PuI$_2$F$_4$ (space group P-1); r²SCAN+rVV10; size of the spin moment per plutonium atom with spin-orbit interaction included 3.67 μ_B; total spin magnetization with SOC 4.12 μB per formula unit